Calculated properties

triclinic KNa<sub>2</sub>P<sub>3</sub>O<sub>9</sub> (P-1, no. 2), missing oxygen atom, 2i site at (0.26, 0.58, 0.87)
functional: r2SCAN with HSE06 band edges
remark: further charges may be stable; From another starting structure this defect rearranged the whole cell, so a lower form exists, its energies are upper limits, and its levels may be wrong
zero phonon line (electron capture at charge +1): 5.18 eV
relaxation energy (electron capture at charge +1): 2.01 eV
emission peak if radiative (electron capture at charge +1): 3.18 eV
emission width at 300 K (electron capture at charge +1): 0.98 eV